Formula; Space group; System; Method; Remark; Result
monoclinic Rh₂O₂F₃; C2/c, #15; -; DFT-r2SCAN; -; magnetic moment per atom 0.00 μB/atom
In7Ga; Fm-3m; -; DFT-r2SCAN; -; "occupation n_4p per Ga atom 1.7; DOS-weighted average of E − EF over occupied Ga 4p states -3.33 eV"
cubic MoMnIrGe; F-43m, #216; -; DFT (LDA); -; volume per atom 13.3 A^3/atom
tetragonal Ti₄CrSi₃; I4/mcm, #140; (100) surface plane, outermost layer Ti, subsurface Si; DFT-r2SCAN; -; site-projected magnetic moment of the outermost Cr atoms 2.33 μB
orthorhombic BaGa₄Se₇; Pmn2₁, #31; -; r²SCAN+rVV10; -; "E_hull 3 meV atom⁻¹; E_coh 3.80 eV per atom; density ρ 5.17 g/cm³"
monoclinic Sn₄GeSi₉; Cm, #8; Va_Si× (site 8 of 9), 42-site supercell; DFT-PBEsol; doubtful: a label or description may not fit the structure that was computed; density of electronic states g(E) within roughly 0.4 eV on either side of the Fermi level 0.186 states/eV per atom
monoclinic KGe₃₀MoTe₈Se₂₄; Cm, #8; -; DFT-HSE06; -; theoretical Eg 0.40 eV
monoclinic LiV₂(PO₄)₃; -; -; r²SCAN+U; -; "E_hull 7 meV atom⁻¹; density ρ 3.14 g/cm³"